Calculated properties

- YAlSe3 in Pm: DFT-HSE06 calculated band gap 2.45 eV
- ZrBr2Cl6 in C2/c: r2SCAN + SOC valence-band spin splitting Δv 0.00 meV, valence-band spin-splitting coefficient α 0.00 eV Å, conduction-electron spin splitting 0.00 meV, conduction-band spin-splitting coefficient α 0.00 eV Å
- Cu2WSe4 in I-42m, holes: HSE06 + SOC maximum PF/τ at 300 K 11 ×10¹⁰ W/(m K² s), maximum PF/τ at 600 K 32 ×10¹⁰ W/(m K² s), maximum PF/τ at 900 K 51 ×10¹⁰ W/(m K² s)
- (H3O)Br·3H2O in P2_1: r2SCAN+rVV10 average volume of oxygen atoms by Bader partitioning 18.2 Å³, average volume of hydrogen atoms by Bader partitioning 1.8 Å³, average volume of bromine atoms by Bader partitioning 39.2 Å³